First-principles data

At the HSE06 level, cubic CuMn5Se8 [F-43m, #216] shows a calculated band gap in one spin channel of 2.32 eV. According to HSE06, NiAsS [Pmn21] has a calculated band gap in one spin channel of 1.17 eV.